1. B2 ZrPd: LDA unit-cell volume (Z = 1) 35.28 Å³